DFT results

Crystal; Space group; Case; Functional; Remark; Result; measured
hexagonal delafossite ScCuO2; -; -; PET-OMAD-S (machine-learned potential); -; lowest zone-centre optic mode frequency (negative when imaginary) 32.02 cm^-1; -
tetragonal AgIr2W; P4/mmm, #123; -; DFT (r2SCAN); -; lowest zone-centre optic mode frequency (negative when imaginary) 97.26 cm^-1; -
wurtzite ZnO; P63mc; +1.5% uniaxial strain along [0001]; MACE-MPA-0 (machine-learned potential); -; lowest zone-centre optic mode frequency (negative when imaginary) 92.86 cm^-1; -
tetragonal Al3P2As; I-4m2, #119; -; DFT-PBEsol; -; "lowest zone-centre optic mode frequency (negative when imaginary) 101.5 cm^-1; mean phonon thermal conductivity κph at a temperature of 300 K 42.66 W/m·K; lattice thermal conductivity perpendicular to the c axis at 300 K 48.25 W/m·K; isotropic average of the lattice thermal conductivity tensor at 300 K in the absence of isotopic disorder 42.66 W/m·K; average electronic part of the relative permittivity 8.764; zero-frequency electronic refractive index (directional average) 2.960"; -
trigonal AlBNP; P3m1, #156; [1-100] axis strained uniaxially by -1%; DFT-PBEsol; -; lowest zone-centre optic mode frequency (negative when imaginary) 177.7 cm^-1; -
monoclinic TaLa2KO6; P21/c, #14; -; MACE-MPA-0 (machine-learned potential); doubtful; lowest zone-centre optic mode frequency (negative when imaginary) -28.60 cm^-1; -
TiRh3; Pm-3m; -; DFT-PBE; -; lowest zone-centre optic mode frequency (negative when imaginary) 163.0 cm^-1; -
fluorite-type BaF2; -; at a pressure of 2 GPa; DFT-PBEsol; -; "lowest zone-centre optic mode frequency (negative when imaginary) 197.7 cm^-1; mean phonon thermal conductivity κph at a temperature of 300 K 10.15 W/m·K; isotropic average of the lattice thermal conductivity tensor at 300 K in the absence of isotopic disorder 10.19 W/m·K"; BaF2 (Fm-3m) at ambient pressure: thermal conductivity = 11.3 W/(m K) (single crystal, 303 K)